Calculated properties

| compound | space group | theory | remark | EO coefficient r22 [pm/V] |
|---|---|---|---|---|
| ordered W0.5Mo0.5Se2 | P-6m2, #187 | r2SCAN and r2SCAN+rVV10 | signs depend on the cell's orientation | 0.26 |